Simulation summary

crystal & space group & case & method & ε⊥ (normal to the (0001) plane) [%] \\
\hline
Sr3TiAl2O9 & P-3m1, No. 164 & biaxially strained by +0.5% in the (0001) plane & r2SCAN & -0.310 \\